Calculated properties

Q: What does r2SCAN give for PtNiSi₂ [P4mm, #99]?
A: The unscreened Drude plasma energy is 4.73 eV, the lowest principal unscreened plasma frequency is 4.50 eV, the lowest plasmon energy ħω_pl is 22.20 eV, the percentage of solar radiation absorbed by an opaque slab is 47 %, the VLT (10 nm film) is 19 % and the hyperbolic bandwidth is 0.00 eV.

Q: What does r2SCAN give for Rh₄Fe₃Mn [P4/mmm, #123]?
A: The unscreened Drude plasma energy is 4.96 eV, the percentage of solar radiation absorbed by an opaque slab is 42 %, the VLT (10 nm film) is 13 %, the hyperbolic bandwidth is 0.00 eV and the average interband dielectric loss factor ε″ over the 800–2500 nm band is 19.